DFT results

Zn₂In₂Ga₁₅ (R-3m); r2SCAN; abs. cross section per particle volume (small sphere in water, 400–700 nm) 4.8 μm²/μm³; abs. cross section per particle volume (small sphere in water, 700–1350 nm) 1.3 μm²/μm³
Zr2TiSe3Te3 (P3m1); HSE06; N(E) within ~0.2 eV of E_F 0.155 states/eV per atom